DFT results

According to r2SCAN+U, FeNbF6 [P-1] has a site moments (Fe) of 3.46 μB and a site moments (Nb) of -0.48 μB. According to r2SCAN + spin-orbit coupling, CeTlNaCl6 [P-31c, no. 163] has a valence spin splitting of 0.00 meV, a valence spin splitting coefficient α of 0.00 eV Å, a conduction spin splitting of 0.00 meV and a conduction spin splitting coefficient α of 0.00 eV Å. According to DFT (r2SCAN), V2Ti2AlN3 [P6_3/mmc, no. 194] has an elastic constant (C11) of 426 GPa, an elastic constant (C12) of 105 GPa, an elastic constant (C13) of 107 GPa, an elastic constant (C33) of 408 GPa and an elastic constant (C44) of 146 GPa. At the DFT (r2SCAN) level, CdBa2TeO6 [R-3, no. 148] shows an energy above hull of 0.0 meV/atom, a cohesive energy of 4.62 eV/atom, a density of 6.91 g/cm³ and a formation energy with spin-orbit coupling of -2.163 eV/atom. At the DFT (r2SCAN) level, Co2Ta4N [Fd-3m, no. 227] shows a states at the Fermi level per eV per atom of its element (Ta 5d) of 0.45, a states at the Fermi level per eV per atom of its element (Co 3d) of 0.68 and a states at the Fermi level per eV per atom of its element (N 2p) of 0.031. According to BLYP, HgCr2S4 (mercury chromium sulfide) [Fd-3m, no. 227] has a volume of 21 Å³/atom. According to r2SCAN with HSE06 band edges, a vacant Be site in BeZnGe2N4 [I-4, no. 82] (in equilibrium with the host's decomposition products) (remark: further charges may be stable) has a formation energy with Fermi level in mid gap of 4.62 eV. According to DFT (r2SCAN), RaBaSe2 [Pmmn, no. 59] (superlattice, 2/2 stacking) has a density of 5.632 g/cm³, a mean distance to the nearest neighbour of 3.341 Å, a lattice constant a of 4.767 Å, a lattice constant b of 6.754 Å, a lattice constant c of 9.548 Å and a mean distance from Ra to its 6 nearest neighbours of 3.402 Å. At the r2SCAN with HSE06 band edges level, the AlN(10-10)–Cd interface (remark: this method failed its lab check) shows an electron barrier of 2.76 eV and a hole barrier of 2.85 eV. According to DFT (r2SCAN), cryolite-type ScNa3Cl6 has a mean longitudinal polar phonon of 27 meV. According to r2SCAN+U, Ca2FeO4 [Pbam] has a volume of 12 Å³/atom. At the DFT (r2SCAN) level, Sn2CaBa [Cmcm, no. 63] shows an absorption of a small sphere in water (400 to 700 nm) of 13 μm²/μm³ and an absorption of a small sphere in water (700 to 1350 nm) of 3.6 μm²/μm³. At the DFT (r2SCAN) level, CsB7O12H2 [C2/c, no. 15] shows a mean Bader basin volume (Cs) of 36.3 Å³, a mean Bader basin volume (H) of 2.0 Å³, a mean Bader basin volume (B) of 1.5 Å³ and a mean Bader basin volume (O) of 17.0 Å³. According to DFT (r2SCAN), Al2Pd5Mg [Pbam, no. 55] has a quadrupole coupling size (Al) of 2.27 MHz and a highest NQR line (Al) of 0.671 MHz. At the DFT (r2SCAN) level, GaIr2Ti2Li2Si [P-4m2, no. 115] shows a plasma frequency of 2.69 eV, a rms Fermi velocity of 1.95 ×10⁵ m/s, a resistivity times mean free path of 14.2 ×10⁻¹⁶ Ω m², a lowest plasma frequency of 2.64 eV, a highest plasma frequency of 2.72 eV and a resistivity times mean free path along best axis of 13.6 ×10⁻¹⁶ Ω m². According to r2SCAN with HSE06 band edges, Si on As's site in zircon-type ScAsO4 [I41/amd] (remark: further charges may be stable) has a unpaired electrons (charge 0) of 1 and a unpaired electrons (charge -1) of 0.00. According to DFT (r2SCAN), Al2PdSc3 [P4/mmm, no. 123] has a width of hyperbolic range of 0.00 eV and a mean interband ε2 from 800 to 2500 nm of 31. At the r2SCAN+rVV10 with HSE06 band edges level, cubic BaF2(111) on tetragonal CaWO4(001) shows a valence offset (film less substrate) of -1.45 eV and a conduction offset (film less substrate) of 1.80 eV. At the a dielectric-dependent hybrid + spin-orbit coupling level, β-Al0.25Ga1.75O3/β-Al0.75Ga1.25O3 on β-Ga2O3(010) shows an electron barrier from the first layer into the second of 0.523 eV, a computed first layer's gap of 5.240 eV and a computed second layer's gap of 5.781 eV. At the r2SCAN + spin-orbit coupling level, electrons as charge carriers in TaTe4 (tantalum tetratelluride) [P4/mcc, no. 124] (remark: The undoped crystal's own electrons and holes change the coefficient by 10 μV/K or more up to 10²¹ per cm³ at 300 K, up to 10²¹ at 600 K and up to 10²¹ at 900 K, and the second set's often at heavier doping and lower temperature too. Those values hang on the overlap, and on giving electrons and holes the same relaxation time. r2SCAN can close a real gap. HSE06 gives these bands no gap) shows a highest power factor over relaxation time (300 K) of 0.48 ×10¹⁰ W/(m K² s), a highest power factor over relaxation time (600 K) of 1.3 ×10¹⁰ W/(m K² s) and a highest power factor over relaxation time (900 K) of 1.8 ×10¹⁰ W/(m K² s). At the DFT (r2SCAN) level, NbRh4Al5 [P4/mmm] shows a field gradient Vzz (Nb) of 6.71 ×10²¹ V/m², a field gradient's asymmetry (Nb) of 0.00, a quadrupole coupling size (Nb) of 51.9 MHz and a highest NQR line (Nb) of 8.65 MHz. At the DFT (r2SCAN) level, PaSr2Tl3O6 [C2/m, no. 12] shows an energy above hull of 58 meV/atom, a cohesive energy of 5.18 eV/atom, a density of 8.27 g/cm³ and a formation energy with spin-orbit coupling of -2.377 eV/atom. According to r2SCAN+rVV10, 1T-MoTe2 [P-3m1] has a lowest optical phonon at the zone centre (negative if imaginary) of 114.3 cm⁻¹. At the hybrid DFT (HSE06) level, a defect pair of a substitutional P impurity at the Ge site and a substitutional Sb impurity at the Si site in zinc blende SiGe (atomically ordered alloy) shows a net spin moment (charge +1) of 1 μB and a net spin moment (charge 0) of 0 μB. According to DFT (r2SCAN), orthorhombic CuSrO2 (T/K = 600) has a lattice thermal conductivity of 3.7 W/(m K), an isotopically pure lattice thermal conductivity of 3.7 W/(m K), a lattice thermal conductivity in 100 nm grains of 2.9 W/(m K), a lattice thermal diffusivity of 1.3 mm²/s, an isochoric heat capacity of 2.77 MJ/(m³ K) and a heat capacity weighted anharmonic linewidth percent of frequency of 5.2. According to DFT (r2SCAN), MgNa2GeCl6 [R3, no. 146] has a computed least direct gap of 4.24 eV. At the DFT (r2SCAN) level, Rh2RuCr [I4/mmm, no. 139] shows a mean Bader basin volume (Cr) of 9.7 Å³, a mean Bader basin volume (Ru) of 14.7 Å³ and a mean Bader basin volume (Rh) of 15.0 Å³. At the hybrid DFT (HSE06) level, a substitutional C impurity at the O site in RbZn2HP2O8 [P-1, no. 2] (Wyckoff position 2i (0.43, 0.7, 0.55)) shows a transition level above valence band (+2/+1) of 1.15 eV, a transition level below conduction band (+2/+1) of 4.81 eV, a transition level above valence band (+1/0) of 3.23 eV, a transition level below conduction band (+1/0) of 2.73 eV, a transition level above valence band (0/-1) of 4.08 eV and a transition level below conduction band (0/-1) of 1.88 eV. At the HSE06 + spin-orbit coupling level, electrons as charge carriers in ilmenite-type TlSbO3 shows a highest power factor over relaxation time (300 K) of 13 ×10¹⁰ W/(m K² s), a highest power factor over relaxation time (600 K) of 35 ×10¹⁰ W/(m K² s) and a highest power factor over relaxation time (900 K) of 59 ×10¹⁰ W/(m K² s). At the hybrid DFT (HSE06) level, a substitutional W impurity at the Si site in non-crystalline Si40N40O20 (at.%) (⟨…⟩ over sites) (remark: this method failed its lab check in oxides; a learned potential made the glass) shows an effective correlation energy U (charge +1) of 1.37 eV and an effective correlation energy U (charge 0) of 1.36 eV. At the Boltzmann equation in PET-MAD, on a structure that the potential relaxed and DFT didn't level, AlN (aluminum nitride) [P6_3mc, no. 186] (temperature: 300, grain: 20) shows a mean lattice thermal conductivity at 300 K by the Boltzmann equation in a learned potential of 284.86 W/(m K), a lattice thermal conductivity in its best direction at 300 K by the Boltzmann equation in a learned potential of 286.91 W/(m K), a lattice thermal conductivity in its worst direction at 300 K by the Boltzmann equation in a learned potential of 280.76 W/(m K), a ratio of the best direction's lattice thermal conductivity to the worst's at 300 K by the Boltzmann equation in a learned potential of 1.02, a mean lattice thermal conductivity with one isotope of each element at 300 K by the Boltzmann equation in a learned potential of 285.14 W/(m K) and a mean width of the phonons, as a share of their frequency, at 300 K by the Boltzmann equation in a learned potential of 0.21 %. In the lab, AlN (wurtzite, P63mc) shows a thermal conductivity of 260 W/(m K). At the DFT (r2SCAN) level, Pd4Nb [I4/m, no. 87] shows an elastic constant (C11) of 279 GPa, an elastic constant (C12) of 147 GPa, an elastic constant (C13) of 180 GPa, an elastic constant (C33) of 268 GPa, an elastic constant (C44) of 104 GPa and an elastic constant (C66) of 74.8 GPa.